1. fcc Ir: LDA cell volume V 55.51 Å³, number of atoms in the cell 4